First-principles data

r2SCAN+rVV10 run on RbBiZnTe3 (Cmcm) finished: density = 5.96 g/cm³, energy above competing phases = 6 meV/atom, cohesive energy = 2.75 eV/atom
rev-vdW-DF2 run on ZrTi2N3 (Immm), (001) slab, 9.3 Å thick finished: surface energy = 3.13 J/m²
PET-OMAD-S (machine-learned potential) run on MgLiBi (F-43m) finished: shear modulus (Hill average) = 17.24 GPa, Young's modulus (Hill average) = 45.03 GPa, elastic constant C11 = 51.95 GPa, elastic constant C12 = 32.12 GPa, elastic constant C44 = 24.96 GPa, Poisson's ratio (Hill average) = 0.306
r²SCAN run on UNpAlB6 (Pbam) finished: largest atomic moment = 2.93 μB, magnetisation = 0.00 T, size of the spin polarisation at Fermi level = 0.0 %